compound & symmetry & system & functional & calculated energy gap [eV] \\
\hline
BaAl$_{4}$O$_{7}$ & C2/c, #15 & - & DFT (r2SCAN) & 4.3 \\
Ga3BP4 & P-4m2 & +2.25% biaxial strain in the (001) plane, other dimensions held & rSCAN & 0.9 \\